Task: estimate the r2SCAN meta-GGA result for tetragonal Cu₂Te₂O₅Cl₂ (P4̄).
Answer: G 18.2 GPa, modulus of elasticity in tension 44.9 GPa, Poisson's ratio ν 0.23, ρ 4.73 g/cm3, bulk modulus (K) 25.4 GPa and elastic anisotropy (universal index) 1.2

Q: What does r²SCAN+rVV10 give for monoclinic LaC (C2/m)?
A: The G is 9.3 GPa, the modulus of elasticity in tension is 25.7 GPa, the Poisson's ratio ν is 0.38, the ρ is 5.06 g/cm3, the bulk modulus (K) is 32.5 GPa and the elastic anisotropy (universal index) is 18.

Task: estimate the r2SCAN meta-GGA result for monoclinic Mg₃PdGa₃ (C2/m).
Answer: G 35.1 GPa, modulus of elasticity in tension 89.3 GPa, Poisson's ratio ν 0.27, ρ 5.14 g/cm3, bulk modulus (K) 60.8 GPa and elastic anisotropy (universal index) 1.0

Task: estimate the r2SCAN meta-GGA result for Mn4GeAs3 (Pmm2).
Answer: G 46.2 GPa, modulus of elasticity in tension 112 GPa, Poisson's ratio ν 0.21, ρ 6.29 g/cm3, bulk modulus (K) 64.1 GPa and elastic anisotropy (universal index) 0.50

Task: estimate the r2SCAN meta-GGA result for tetragonal Ca₂Rh₄GeAs₃ (P4̄m2).
Answer: G 45.2 GPa, modulus of elasticity in tension 121 GPa, Poisson's ratio ν 0.34, ρ 7.39 g/cm3, bulk modulus (K) 129 GPa and elastic anisotropy (universal index) 0.08

Task: estimate the r2SCAN meta-GGA result for YTiTaIr2 (I-4m2).
Answer: G 53.4 GPa, modulus of elasticity in tension 145 GPa, Poisson's ratio ν 0.36, ρ 11.8 g/cm3, bulk modulus (K) 171 GPa and elastic anisotropy (universal index) 0.12

Task: estimate the r²SCAN+rVV10 result for trigonal TbAl₃Cl₁₂ (P3₁12).
Answer: G 3.0 GPa, modulus of elasticity in tension 8.1 GPa, Poisson's ratio ν 0.34, ρ 2.33 g/cm3, bulk modulus (K) 8.4 GPa and elastic anisotropy (universal index) 0.65

Q: What does r2SCAN meta-GGA give for Zr2TiPt9 (P4/mmm)?
A: The G is 114 GPa, the modulus of elasticity in tension is 297 GPa, the Poisson's ratio ν is 0.30, the ρ is 17.3 g/cm3, the bulk modulus (K) is 247 GPa and the elastic anisotropy (universal index) is 0.19.

Task: estimate the r2SCAN meta-GGA result for orthorhombic tungstic oxide (WO₃) (P2₁2₁2₁).
Answer: G 51.3 GPa, modulus of elasticity in tension 110 GPa, Poisson's ratio ν 0.07, ρ 7.24 g/cm3, bulk modulus (K) 40.1 GPa and elastic anisotropy (universal index) 0.52
When WO3 (P21/c) is measured, the density is 7.16 g/cm³ (crystalline, approximate) and the bulk modulus is 27 GPa.

Task: estimate the r2SCAN meta-GGA result for triclinic Cu₉Ti₂O₆(B₂O₅)₂(BO₃)₂ (P1̄).
Answer: G 35.6 GPa, modulus of elasticity in tension 91.5 GPa, Poisson's ratio ν 0.28, ρ 4.19 g/cm3, bulk modulus (K) 37.3 GPa and elastic anisotropy (universal index) 11

Task: estimate the r2SCAN meta-GGA result for orthorhombic GdSbO₃ (Pnma).
Answer: G 26 GPa and modulus of elasticity in tension 73 GPa

Task: estimate the r2SCAN meta-GGA result for monoclinic BaMg₁₁Au (C2/m).
Answer: G 21.1 GPa, modulus of elasticity in tension 53.5 GPa, Poisson's ratio ν 0.27, ρ 3.18 g/cm3, bulk modulus (K) 38.6 GPa and elastic anisotropy (universal index) 0.94